First-principles data

Calculations on Pt5Zn3 (No. 55) with r2SCAN meta-GGA yield a unit cell volume of 232.1 Å³ and a number of formula units Z of 2.
With r2SCAN meta-GGA, we obtain for ScPd2Au6 (No. 12) a unit cell volume of 306.9 Å³ and a number of atoms in the cell of 18.
With AM05, we obtain for cristobalite-type GeO2 (No. 92) a unit cell volume of 187.2 Å³, a number of atoms in the cell of 12 and a volume per atom of 15.60 Å³.
With DFT (PBEsol), we obtain for La3CdO (No. 221) a unit cell volume of 125.7 Å³, a number of formula units Z of 1 and a volume per atom of 25.13 Å³.
With PET-OMat-S (machine-learned potential), we obtain for BaTiO3 (R-3) a unit cell volume (hexagonal axes, Z = 6) of 446.5 Å³.
With PET-OMat-S (machine-learned potential), we obtain for wurtzite-derived Zn2SbN3 (Cmc21) a unit cell volume of 321.2 Å³ and a number of formula units Z of 4.
Calculations on PtNi3Ge4 (No. 6) with r2SCAN+rVV10 yield a unit cell volume (Z = 1) of 111.7 Å³ and a volume per atom of 13.96 Å³.
Calculations on Ni3Pd (No. 123) with r2SCAN meta-GGA yield a unit cell volume of 46.92 Å³, a number of formula units Z of 1 and a volume per atom of 11.73 Å³.
With r2SCAN meta-GGA, we obtain for 2H-YCuO2 (P63/mmc) a unit cell volume (8 atoms) of 122.5 Å³.
With DFT (PBEsol), we obtain for alpha-SnS (remark: doubtful: it relaxed to a cell whose proportions differ from the given one's by over 8%) a unit cell volume of 187.4 Å³ and a number of formula units Z of 4.
With HSE12s, we obtain for Cu4Ge2Se5S (No. 1) a unit cell volume of 256.1 Å³ and a number of formula units Z of 1.
With HSE06 hybrid DFT, we obtain for Ta2RuCo2Ni3 (No. 38) a unit cell volume of 203.6 Å³ and a number of formula units Z of 2.
Calculations on HgZnTe2 (No. 156) with DFT (PBE) yield a unit cell volume of 133.7 Å³, a number of formula units Z of 1 and a volume per atom of 33.43 Å³.
With PBEsol0, we obtain for Ag2MgGeTe4 (I-4) a unit cell volume (16 atoms) of 492.4 Å³.
With r2SCAN meta-GGA, we obtain for chalcopyrite BeSnAs2 a unit cell volume of 355.8 Å³, a number of formula units Z of 4 and a volume per atom of 22.24 Å³.
With SCAN+rVV10, we obtain for YNi4In (No. 216) a unit cell volume of 334.8 Å³, a number of formula units Z of 4 and a volume per atom of 13.95 Å³.
Calculations on NaLuBr4 (P2/c) with r2SCAN+rVV10 yield a unit cell volume of 365.8 Å³ and a number of formula units Z of 2.
With HSE06 hybrid DFT, we obtain for MgRhN (P4/mmm) a unit cell volume of 36.58 Å³ and a number of formula units Z of 1.
Calculations on Ga3In2N4Sb (No. 8) with DFT-LDA yield a unit cell volume of 304.2 Å³ and a number of formula units Z of 2.
Calculations on W2MoGeC4 (No. 156) with HSE12s+SOC yield a unit cell volume (8 atoms) of 98.72 Å³.
With DFT (PBE), we obtain for Zn2GaAl3O8 (No. 8) a unit cell volume of 290.6 Å³ and a number of formula units Z of 2.
Calculations on YSc2InN4 (No. 99) with MACE-MPA-0 (machine-learned potential) yield a unit cell volume of 102.6 Å³ and a number of formula units Z of 1.
With r2SCAN meta-GGA, we obtain for Cs3Bi2V3O12 (No. 15) a unit cell volume of 1442 Å³ and a number of formula units Z of 4.
With DFT (PBEsol), we obtain for MgPd2Ga (P4/mmm) a unit cell volume of 58.90 Å³ and a number of formula units Z of 1.
With DFT (PBEsol), we obtain for W3Ta7 (C2/m) a unit cell volume (20 atoms) of 339.4 Å³.
With r2SCAN meta-GGA, we obtain for TiO2-II a unit cell volume (Z = 4) of 122.6 Å³ and a volume per atom of 10.22 Å³.
Calculations on TiMo3C4 (No. 187) with MACE-MPA-0 (machine-learned potential) yield a unit cell volume (Z = 1) of 83.50 Å³.
With r2SCAN+U, we obtain for MoSi2O6 (C2/c) a unit cell volume (36 atoms) of 442.4 Å³ and a volume per atom of 12.29 Å³.
Calculations on ScInS3 (No. 141) with r2SCAN+rVV10 yield a unit cell volume (Z = 16) of 1846 Å³.
Calculations on NiCuAsO (No. 129) with PET-OMAD-S (machine-learned potential) yield a unit cell volume (Z = 2) of 121.5 Å³.
Calculations on W (Im-3m) with DFT (PBE) yield a unit cell volume (2 atoms) of 32.45 Å³.
With r2SCAN meta-GGA, we obtain for Ta4CoSi (No. 97) a unit cell volume (Z = 2) of 188.4 Å³ and a volume per atom of 15.70 Å³.